compound & symmetry & theory & result \\
\hline
AgCuSb & F-43m & PET-OMAD-S (machine-learned potential) & volume of the unit cell 237.9 Å³; number of formula units Z 4; volume per atom 19.83 Å³ \\
TlI & Cmcm & LDA & cell volume V (8 atoms) 283.1 Å³ \\